PET-OMat-S (machine-learned potential) run on Mn₃Fe₂Ni [P3m1] finished: unit cell volume = 65.58 Å³, number of formula units Z = 1, volume per atom = 10.93 Å³
r2SCAN run on Mg6In2Al [C2/c] finished: unit cell volume = 796.0 Å³, number of formula units Z = 4
r2SCAN+rVV10 run on RbFe₂TaS₄ [Cm] finished: unit cell volume (16 atoms) = 441.4 Å³
PBE run on tetragonal PbTiO3 [P4mm] (remark: doubtful: it relaxed to a cell whose proportions differ from the given one's by over 8%) finished: unit cell volume = 70.31 Å³, number of formula units Z = 1